Calculations on NiAuSn4 in P21/c, #14 with r²SCAN+rVV10 yield a volume of the unit cell (12 atoms) of 273.4 Å³.
With PBE, we obtain for NbRhSi in Pnma a unit cell volume (Z = 4) of 178.1 Å³.
With PET-OMat-S (machine-learned potential), we obtain for PdNi2AuIn2 in Cmmm, #65 a unit cell volume (12 atoms) of 219.8 Å³.
Calculations on PtAu2Hg in Cmm2, #35 with r²SCAN yield a volume of the conventional unit cell of 141.5 Å³ and a number of atoms in the cell of 8.